First-principles data

Task: estimate the r2SCAN+U result for Cs2KNp2O7 (space group P-1).
Answer: magnetization M 0.00 Bohr magnetons per atom

Q: What does r2SCAN+U give for beta-NiB4O7?
A: The magnetization M is 0.00 Bohr magnetons per atom.

Q: What does rev-vdW-DF2 give for MoSn2S4Se2 (space group C2/m) (-2% biaxial strain in the (001) plane)?
A: The magnetization M is 0.10 Bohr magnetons per atom.

Task: estimate the LDA result for Mo2CrN (space group P63/mmc).
Answer: magnetization M 0.00 Bohr magnetons per atom

Task: estimate the r2SCAN result for Ti10O13N3 (space group Cmcm) (remark: the magnetic order is undecided).
Answer: magnetization M 0.04 Bohr magnetons per atom

Q: What does r2SCAN+D3(BJ) give for V2ZrS5Te (space group P3m1) (on the lattice of V2MoS5Te)?
A: The magnetization M is 0.21 Bohr magnetons per atom.

Task: estimate the r2SCAN+rVV10 result for Cu2O2(SeO4) (space group C2) (remark: the magnetic order is undecided).
Answer: magnetization M 0.04 Bohr magnetons per atom

Task: estimate the LDA result for Mn3Pt (space group Pm-3m) (spins up-up-down).
Answer: magnetization M 0.27 Bohr magnetons per atom

Task: estimate the r2SCAN result for Hf2ZrPd3 (space group Cmmm).
Answer: magnetization M 0.00 Bohr magnetons per atom

Task: estimate the r2SCAN result for BaMoF6 (space group R-3) (+2.25% shear strain between [11-20] and [0001]).
Answer: magnetization M 0.25 Bohr magnetons per atom

Task: estimate the r2SCAN result for TaCoNi4 (space group F-43m).
Answer: magnetization M 0.35 Bohr magnetons per atom

Q: What does r2SCAN give for MgTi2Ni3 (space group P4/mmm)?
A: The magnetization M is 0.00 Bohr magnetons per atom.

Task: estimate the r2SCAN result for CaRu2P2 (space group I4/mmm).
Answer: magnetization M 0.00 Bohr magnetons per atom

Q: What does r2SCAN+rVV10 give for Ca(OH)Cl (space group P63mc)?
A: The magnetization M is 0.00 Bohr magnetons per atom.

Q: What does r2SCAN+U give for Ca5Mo4O16(AsO4) (space group I41/a)?
A: The magnetization M is 0.03 Bohr magnetons per atom.

Q: What does r2SCAN+rVV10 give for Cu2VS2 (space group P-1) (remark: the magnetic order is undecided)?
A: The magnetization M is 0.37 Bohr magnetons per atom.